Simulation summary

formula  symmetry  method  result
Cu2Cr3TiSe8 (copper chromium titanium selenide)  No. 166  r²SCAN  unsigned quadrupole coupling constant (QCC) of Cr 4.45 MHz; highest-frequency Cr NQR line 2.24 MHz; titanium electric field gradient (V_zz) 1.03 ×10²¹ V/m²; titanium electric field gradient (EFG) asymmetry parameter 0.00; unsigned quadrupole coupling constant (QCC) of Ti 6.16 MHz; highest-frequency Ti NQR line 1.32 MHz
Hf4AlBi2 intermetallic  No. 140  r²SCAN  unsigned quadrupole coupling constant (QCC) of Al 4.78 MHz; highest-frequency Al NQR line 1.43 MHz; bismuth electric field gradient (V_zz) 14.7 ×10²¹ V/m²; bismuth electric field gradient (EFG) asymmetry parameter 0.78; unsigned quadrupole coupling constant (QCC) of Bi 150 MHz; highest-frequency Bi NQR line 23.7 MHz
CaInAl intermetallic  No. 62  r²SCAN  unsigned quadrupole coupling constant (QCC) of In 70.8 MHz; highest-frequency In NQR line 11.7 MHz; aluminum electric field gradient (V_zz) 1.04 ×10²¹ V/m²; aluminum electric field gradient (EFG) asymmetry parameter 0.31; unsigned quadrupole coupling constant (QCC) of Al 3.67 MHz; highest-frequency Al NQR line 1.08 MHz
La2MgHf intermetallic  No. 123  r²SCAN  unsigned quadrupole coupling constant (QCC) of Mg 0.920 MHz; highest-frequency Mg NQR line 0.276 MHz; hafnium electric field gradient (V_zz) 13.0 ×10²¹ V/m²; hafnium electric field gradient (EFG) asymmetry parameter 0.00; unsigned quadrupole coupling constant (QCC) of Hf 1063 MHz; highest-frequency Hf NQR line 228 MHz
SrPdInGa intermetallic  No. 160  r²SCAN  unsigned quadrupole coupling constant (QCC) of Pd 123 MHz; highest-frequency Pd NQR line 36.8 MHz; indium electric field gradient (V_zz) 2.60 ×10²¹ V/m²; indium electric field gradient (EFG) asymmetry parameter 0.00; unsigned quadrupole coupling constant (QCC) of In 48.6 MHz; highest-frequency In NQR line 8.09 MHz
Rb2Li2USe4  C2/m  r²SCAN+rVV10  unsigned quadrupole coupling constant (QCC) of Li 0.035 MHz; highest-frequency Li NQR line 0.018 MHz
C24H36N2O4S2  No. 2  r²SCAN+rVV10  unsigned quadrupole coupling constant (QCC) of S 5.89 MHz; highest-frequency S NQR line 2.95 MHz
NaLiNbBr6 (sodium lithium niobium bromide)  No. 163  r²SCAN+rVV10  unsigned quadrupole coupling constant (QCC) of Li 0.011 MHz; highest-frequency Li NQR line 0.006 MHz; niobium electric field gradient (V_zz) 13.3 ×10²¹ V/m²; niobium electric field gradient (EFG) asymmetry parameter 0.07; unsigned quadrupole coupling constant (QCC) of Nb 103 MHz; highest-frequency Nb NQR line 17.2 MHz
ScCu9In2 intermetallic  No. 166  r²SCAN  unsigned quadrupole coupling constant (QCC) of In 12.2 MHz; highest-frequency In NQR line 2.03 MHz
Sc2IrGe2 (scandium iridium germanide)  No. 127  r²SCAN  unsigned quadrupole coupling constant (QCC) of Ge 36.9 MHz; highest-frequency Ge NQR line 6.01 MHz
SrCaAg intermetallic  No. 107  r²SCAN  unsigned quadrupole coupling constant (QCC) of Ca 0.640 MHz; highest-frequency Ca NQR line 0.137 MHz; silver electric field gradient (V_zz) 0.17 ×10²¹ V/m²; silver electric field gradient (EFG) asymmetry parameter 0.00
C3H3F3NNaO3S  No. 62  r²SCAN+rVV10  unsigned quadrupole coupling constant (QCC) of N 3.44 MHz; highest-frequency N NQR line 2.63 MHz; sulfur electric field gradient (V_zz) 2.65 ×10²¹ V/m²; sulfur electric field gradient (EFG) asymmetry parameter 0.06; unsigned quadrupole coupling constant (QCC) of S 4.45 MHz; highest-frequency S NQR line 2.23 MHz
BaNiS2O8  No. 12  r²SCAN+U  unsigned quadrupole coupling constant (QCC) of Ni 5.62 MHz; highest-frequency Ni NQR line 2.83 MHz; sulfur electric field gradient (V_zz) -0.68 ×10²¹ V/m²; sulfur electric field gradient (EFG) asymmetry parameter 0.18; unsigned quadrupole coupling constant (QCC) of S 1.13 MHz; highest-frequency S NQR line 0.570 MHz
Y3CuIn3Ge2 (yttrium copper indium germanide)  No. 189  r²SCAN  unsigned quadrupole coupling constant (QCC) of Ge 49.3 MHz; highest-frequency Ge NQR line 8.22 MHz
Al2RhCoFe2Ti2  No. 115  r²SCAN  unsigned quadrupole coupling constant (QCC) of Co 5.87 MHz; highest-frequency Co NQR line 1.26 MHz; rhodium electric field gradient (V_zz) 1.04 ×10²¹ V/m²; rhodium electric field gradient (EFG) asymmetry parameter 0.00; aluminum electric field gradient (V_zz) 0.22 ×10²¹ V/m²; aluminum electric field gradient (EFG) asymmetry parameter 0.97
SrCaIrZn intermetallic  No. 160  r²SCAN+rVV10  unsigned quadrupole coupling constant (QCC) of Ca 0.248 MHz; highest-frequency Ca NQR line 0.053 MHz; zinc electric field gradient (V_zz) 9.15 ×10²¹ V/m²; zinc electric field gradient (EFG) asymmetry parameter 0.00; unsigned quadrupole coupling constant (QCC) of Zn 27.0 MHz; highest-frequency Zn NQR line 8.10 MHz
NaGa(TeO3)2  Pbca  r²SCAN  unsigned quadrupole coupling constant (QCC) of Ga 15.6 MHz; highest-frequency Ga NQR line 8.26 MHz
ZrNbZn4 intermetallic  No. 216  r²SCAN  unsigned quadrupole coupling constant (QCC) of Nb 22.6 MHz; highest-frequency Nb NQR line 3.77 MHz; zinc electric field gradient (V_zz) 4.72 ×10²¹ V/m²; zinc electric field gradient (EFG) asymmetry parameter 0.00; unsigned quadrupole coupling constant (QCC) of Zn 13.9 MHz; highest-frequency Zn NQR line 4.18 MHz
ZrTaSn intermetallic  No. 139  r²SCAN  unsigned quadrupole coupling constant (QCC) of Ta 1011 MHz; highest-frequency Ta NQR line 217 MHz; tin electric field gradient (V_zz) -3.07 ×10²¹ V/m²; tin electric field gradient (EFG) asymmetry parameter 0.00
Mg3O2H2F4  No. 58  r²SCAN  unsigned quadrupole coupling constant (QCC) of H 0.304 MHz; highest-frequency H NQR line 0.229 MHz; fluorine electric field gradient (V_zz) -3.75 ×10²¹ V/m²; fluorine electric field gradient (EFG) asymmetry parameter 0.57
Hf9In2Ga intermetallic  No. 123  r²SCAN  unsigned quadrupole coupling constant (QCC) of Ga 2.94 MHz; highest-frequency Ga NQR line 1.47 MHz
MgV2Rh9 intermetallic  No. 123  r²SCAN  unsigned quadrupole coupling constant (QCC) of V 0.303 MHz; highest-frequency V NQR line 0.065 MHz
LaAlSe3 (lanthanum aluminum selenide)  No. 12  r²SCAN+rVV10  unsigned quadrupole coupling constant (QCC) of Al 6.45 MHz; highest-frequency Al NQR line 1.75 MHz
Ba2CuZnSn2 intermetallic  No. 187  r²SCAN  unsigned quadrupole coupling constant (QCC) of Cu 19.4 MHz; highest-frequency Cu NQR line 9.72 MHz; zinc electric field gradient (V_zz) 8.46 ×10²¹ V/m²; zinc electric field gradient (EFG) asymmetry parameter 0.00; unsigned quadrupole coupling constant (QCC) of Zn 25.0 MHz; highest-frequency Zn NQR line 7.49 MHz